monoclinic GaSe (No. 12) was studied in r2SCAN+rVV10, where its m_e*[010] equals 0.18 mₑ, its m_e* (10° from a*) equals 0.24 mₑ and its electron effective mass along a direction 10° from [001] equals 0.40 mₑ. In the lab, GaSe (phase not stated) shows an electron mass of 0.5 m_e (in the basal plane). rhombohedral ordered Zn₀.₅Mg₀.₅ (No. 166) was studied in PBEsol, where its c-axis resistivity–mean free path product equals 8.984 10⁻¹⁶ Ω m².